- SrCaAg4 (Imm2): r2SCAN meta-GGA resistivity times mean free path along worst axis 21.8 ×10⁻¹⁶ Ω m²
- GaMoNbTi (P4mm): r2SCAN meta-GGA resistivity times mean free path along worst axis 24.9 ×10⁻¹⁶ Ω m²
- SnLa3S2 (Immm): r2SCAN+rVV10 resistivity times mean free path along worst axis 32.4 ×10⁻¹⁶ Ω m²
- CuIrRhTi (Pmmm): r2SCAN meta-GGA resistivity times mean free path along worst axis 18.5 ×10⁻¹⁶ Ω m², spin polarisation of current -17 %
- Pd8Sb2Te (C2/m): r2SCAN meta-GGA resistivity times mean free path along worst axis 29.5 ×10⁻¹⁶ Ω m²
- ZnMg4Ca (Pmma): r2SCAN meta-GGA resistivity times mean free path along worst axis 25.1 ×10⁻¹⁶ Ω m²
- Y3Pd12Ga (P4/mmm): r2SCAN meta-GGA resistivity times mean free path along worst axis 21.9 ×10⁻¹⁶ Ω m²
- IrMgSi (Pnma): r2SCAN meta-GGA resistivity times mean free path along worst axis 23.8 ×10⁻¹⁶ Ω m²